compound  symmetry  theory  net magnetic moment [μB per formula unit]
orthorhombic BaGaN  Cmcm  r2SCANh  0.00
orthorhombic Cu3MoO5(SO4)  Pnma  DFT-r2SCAN  0.00
orthorhombic Ta3O7I  Cmcm  DFT-r2SCAN  0.00
orthorhombic BaCuSn2  Cmcm  DFT-r2SCAN  0.00
cubic Ba2La2Bi3  P213  r2SCAN+rVV10  0.92
monoclinic LiV4O5  C2/m  DFT-r2SCAN  0.00
Hf2ZrGaN  Cmcm  DFT-r2SCAN  0.00
cubic SrAu3Sc4O12  Im-3  DFT-r2SCAN  1.0